## MgRuSn (Imma)
r2SCAN results
ε′(633 nm): 0.91
imaginary part of the dielectric function at 633 nm: 9.5

## Y6SiS5 (C2/m)
r2SCAN results
ε′(633 nm): -0.15
imaginary part of the dielectric function at 633 nm: 1.8

## CaLa₂N (P3̄m1)
r2SCAN+rVV10 results
ε′(633 nm): -5.3
imaginary part of the dielectric function at 633 nm: 7.0

## La₂PtAl₆Si₄ (R3̄m)
r2SCAN results
ε′(633 nm): 5.3
imaginary part of the dielectric function at 633 nm: 22

## Y6Bi3SbSe2 (C2/m)
r2SCAN+rVV10 results
ε′(633 nm): 9.1
imaginary part of the dielectric function at 633 nm: 8.7

## La2Au3Sb (Fmmm)
r2SCAN results
ε′(633 nm): 2.7
imaginary part of the dielectric function at 633 nm: 17

## HfTa₂Ru₃ (P4/mmm)
r2SCAN results
ε′(633 nm): 12
imaginary part of the dielectric function at 633 nm: 15

## Ta₅Ga₄ (P6₃/mcm)
r2SCAN results
ε′(633 nm): 0.06
imaginary part of the dielectric function at 633 nm: 23